{"compound": "Ra3MnO5", "space_group": "I4/mcm", "method": "HSE06 hybrid DFT", "sizes of the largest moments within atomic spheres (Mn) [μB]": 2.37}
{"compound": "SrNi3Ti4O12", "space_group": "#204", "method": "HSE06 hybrid DFT", "sizes of the largest moments within atomic spheres (Ni) [μB]": 1.69}
{"compound": "C8H24Cu5N34", "space_group": "#2", "method": "HSE06 hybrid DFT", "sizes of the largest moments within atomic spheres (Cu) [μB]": 0.67}
{"compound": "CaUGe2O7", "space_group": "#5", "method": "HSE06 hybrid DFT", "sizes of the largest moments within atomic spheres (U) [μB]": 1.68}
{"compound": "Tl3CoCl5", "space_group": "#140", "method": "HSE06 hybrid DFT", "sizes of the largest moments within atomic spheres (Co) [μB]": 2.58}
{"compound": "Ra2CrTaO6", "space_group": "#225", "method": "HSE06 hybrid DFT", "sizes of the largest moments within atomic spheres (Cr) [μB]": 2.52}
{"compound": "CaLaO2(O2)", "space_group": "#8", "method": "HSE06 hybrid DFT", "sizes of the largest moments within atomic spheres (O) [μB]": 0.34}
{"compound": "SmUO4", "space_group": "#166", "method": "HSE06 hybrid DFT", "remark": "4f moments left out", "sizes of the largest moments within atomic spheres (U) [μB]": 0.86}